DFT results

* Mg2Zn5Ga4 [Immm]: r2SCAN E$_{hull}$ 90 meV per atom, cohesive energy of the solid 2.01 eV/atom, DOS at E$_{F}$ 0.27 per eV per atom, unrenormalised electronic heat capacity coefficient 6.9 mJ/(mol K²), crystal density 5.63 g cm⁻³